Simulation summary

Q: What does r2SCAN give for ZrRuO₄ (space group P1̄)?
A: The density is 6.43 g/cm³, the energy above competing phases is 62 meV/atom, the cohesive energy is 6.30 eV/atom and the states at Fermi level is 0.22 per eV per atom.

Q: What does r²SCAN+rVV10 give for ScAsTe (space group P4/nmm)?
A: The density is 6.22 g/cm³, the energy above competing phases is 40 meV/atom, the cohesive energy is 4.38 eV/atom and the states at Fermi level is 0.31 per eV per atom.

Task: estimate the r²SCAN+rVV10 result for K2S5 (space group P212121).
Answer: density 2.23 g/cm³, energy above competing phases -11 meV/atom and cohesive energy 3.18 eV/atom
As measured, it has a density of 2.128 g/cm³.

Task: estimate the r2SCAN result for ZnGa₂GeN₄ (space group Pmn2₁).
Answer: density 6.09 g/cm³ and cohesive energy 4.27 eV/atom

Q: What does r²SCAN+rVV10 give for CuBi₃ (space group P1̄)?
A: The density is 9.80 g/cm³, the energy above competing phases is 49 meV/atom, the cohesive energy is 2.89 eV/atom and the states at Fermi level is 0.17 per eV per atom.

Q: What does r2SCAN give for B1 CaS?
A: The density is 2.59 g/cm³, the energy above competing phases is -399 meV/atom and the cohesive energy is 4.98 eV/atom.
Measurements on it find a density of 2.59 g/cm³ (oldhamite, calculated from X-ray cell) and a cohesive energy of 4.85 eV per atom (rock-salt).

Task: estimate the r²SCAN+U+rVV10 result for NiTcAsO₇ (space group P3̄).
Answer: density 4.81 g/cm³ and energy above competing phases 12 meV/atom

Task: estimate the r2SCAN result for Ba₂Sb₂O₇ (space group Imma).
Answer: density 6.42 g/cm³, energy above competing phases 19 meV/atom and cohesive energy 4.88 eV/atom

Q: What does PBEsol give for RuCu3Al (space group I4mm)?
A: The density is 8.642 g/cm³, the mean distance to the nearest neighbour is 2.483 Å, the lattice constant a is 2.928 Å, the lattice constant c is 14.28 Å and the mean distance from the Ru site to its 14 nearest neighbours is 2.706 Å.

Q: What does r2SCAN give for SrCu₂GaAl (space group P4/nmm)?
A: The density is 5.43 g/cm³.

Q: What does r²SCAN+rVV10 give for amorphous Ge49In20Se31 (remark: a learned potential made the glass)?
A: The density is 5.40 g/cm³.

Q: What does r2SCAN give for ordered CdTe₀.₂Se₀.₈ (space group I4̄m2)?
A: The density is 5.56 g/cm³, the energy above competing phases is 9 meV/atom and the cohesive energy is 2.49 eV/atom.